Q: What does r²SCAN+rVV10 give for monoclinic U₃Tl₂Se₆ [C2/m]?
A: The E_above_hull is 35 meV atom⁻¹, the cohesive energy (E_coh) is 4.82 eV atom⁻¹, the total density of states (TDOS) at EF is 0.49 per eV per atom, the bare Sommerfeld coefficient is 12.6 mJ/(mol K²), the ρ is 7.59 g/cc and the DFT+SOC formation energy is -1.245 eV atom⁻¹.

Task: estimate the DFT-PBEsol result for hcp Pd [P63/mmc].
Answer: lowest zone-center optical phonon frequency (negative if imaginary) 71.31 cm⁻¹, directionally averaged linear coefficient of thermal expansion (CTE) at 300 K 10.75 ×10⁻⁶ K⁻¹, average Grüneisen parameter at 300 K 2.268, Cp(300 K) 25.83 J/(mol K) and 298.15 K entropy 37.45 J/(mol K)
When Pd (Fm-3m) is measured, the heat capacity is 25.98 J/(mol K) (298.15 K) and the standard entropy is 37.6 J/(mol K) (298 K). When Pd (fcc, Fm-3m) is measured, the linear thermal expansion coefficient is 11.8 10⁻⁶/K (293 K) and the Grüneisen parameter is 2.18.

Task: estimate the DFT-r2SCAN result for Au4InSn3 [P2/c].
Answer: E_above_hull 51 meV atom⁻¹, cohesive energy (E_coh) 3.36 eV atom⁻¹, total density of states (TDOS) at EF 0.41 per eV per atom, bare Sommerfeld coefficient 7.76 mJ/(mol K²), ρ 11.38 g/cc and DFT+SOC formation energy -0.119 eV atom⁻¹

Q: What does DFT-r2SCAN give for Ta2Pt3S8 [Pbam]?
A: The heat capacity at 50 K and constant volume is 68 J/(mol K), the heat capacity at 100 K and constant volume is 147 J/(mol K), the heat capacity at 200 K and constant volume is 248 J/(mol K), the heat capacity at 298 K and constant volume is 285 J/(mol K), the heat capacity at 600 K and constant volume is 313 J/(mol K) and the heat capacity at 1000 K and constant volume is 320 J/(mol K).

Task: estimate the DFT-r2SCAN result for cubic InHo [Pm3̄m].
Answer: E_above_hull 12 meV atom⁻¹, total density of states (TDOS) at EF 0.46 per eV per atom, bare Sommerfeld coefficient 2.18 mJ/(mol K²) and ρ 9.02 g/cc

Task: estimate the DFT-r2SCAN result for Cu2AgAu6 [C2/m].
Answer: E_above_hull 38 meV atom⁻¹, cohesive energy (E_coh) 3.48 eV atom⁻¹, total density of states (TDOS) at EF 0.27 per eV per atom, bare Sommerfeld coefficient 5.67 mJ/(mol K²), ρ 16.05 g/cc and DFT+SOC formation energy -0.022 eV atom⁻¹

Task: estimate the DFT-r2SCAN result for orthorhombic Zn₂Co₂Mo [Cmmm].
Answer: E_above_hull 127 meV atom⁻¹, cohesive energy (E_coh) 3.52 eV atom⁻¹, total density of states (TDOS) at EF 0.49 per eV per atom, bare Sommerfeld coefficient 5.80 mJ/(mol K²) and ρ 8.57 g/cc

Task: estimate the DFT-PBEsol result for cubic CaH₂ [Fm3̄m].
Answer: directionally averaged linear coefficient of thermal expansion (CTE) at 300 K 12.34 ×10⁻⁶ K⁻¹, average Grüneisen parameter at 300 K 1.040, Cp(300 K) 39.06 J/(mol K) and 298.15 K entropy 35.88 J/(mol K)
In the lab, CaH2 (Pnma) shows a heat capacity of 41 J/(mol K) (single crystal, 298 K) and a standard entropy of 41.4 J/(mol K) (298.15 K).

Q: What does a learned potential, harmonic, at constant volume, on a structure that the potential relaxed and DFT didn't give for anti-K2NiF4-type Bi₂Ca₄O (element: O)?
A: The harmonic heat capacity at 298 K by a learned potential is 163.1 J/(mol K).

Q: What does DFT-r2SCAN give for Sc3SiTe2 [C2/m]?
A: The E_above_hull is 3 meV atom⁻¹, the cohesive energy (E_coh) is 4.75 eV atom⁻¹, the total density of states (TDOS) at EF is 0.43 per eV per atom, the bare Sommerfeld coefficient is 6.12 mJ/(mol K²), the ρ is 4.84 g/cc and the DFT+SOC formation energy is -1.191 eV atom⁻¹.

Task: estimate the DFT-r2SCAN result for orthorhombic ZnNi₂Co [Cmmm].
Answer: E_above_hull 69 meV atom⁻¹, cohesive energy (E_coh) 3.95 eV atom⁻¹, total density of states (TDOS) at EF 0.66 per eV per atom, bare Sommerfeld coefficient 6.24 mJ/(mol K²) and ρ 8.97 g/cc

Task: estimate the DFT-r2SCAN result for Cu₆Sn₅ with 4/12 substitution of Cu atoms by Ni.
Answer: relative formation volume ΔVf/V_elements -8.54 %, formation enthalpy ΔHf -0.143 eV/atom and E_hull (compound itself excluded from the hull) -0.016 eV/atom

Q: What does PBEsol+DMFT give for hexagonal CrCoN₂ [P6₃mc]?
A: The γ is 15.268 mJ/(mol K²).

Task: estimate the r²SCAN+rVV10 result for rhombohedral RhSr₂P [R3m].
Answer: E_above_hull 72 meV atom⁻¹, cohesive energy (E_coh) 4.14 eV atom⁻¹, total density of states (TDOS) at EF 0.78 per eV per atom, bare Sommerfeld coefficient 7.40 mJ/(mol K²) and ρ 4.26 g/cc

Q: What does PET-OMAD-S (machine-learned potential) give for cubic InPd₃ [Pm3̄m]?
A: The lowest zone-center optical phonon frequency (negative if imaginary) is 120.5 cm⁻¹, the directionally averaged linear coefficient of thermal expansion (CTE) at 300 K is 14.40 ×10⁻⁶ K⁻¹, the average Grüneisen parameter at 300 K is 2.646, the Cp(300 K) is 99.68 J/(mol K) and the 298.15 K entropy is 154.84 J/(mol K).

Task: estimate the DFT-r2SCAN result for Nb3Ga2 [P4/mbm].
Answer: E_above_hull 0.0 meV atom⁻¹, cohesive energy (E_coh) 5.44 eV atom⁻¹, total density of states (TDOS) at EF 0.37 per eV per atom, bare Sommerfeld coefficient 4.35 mJ/(mol K²) and ρ 8.30 g/cc